1. hexagonal Ti3Pd3Si2Ge (space group P-6, no. 174): PBEsol+DMFT γ 7.803 mJ/(mol K²)
2. TiCo2Si (space group Fm-3m): PBEsol+DMFT γ 21.544 mJ/(mol K²)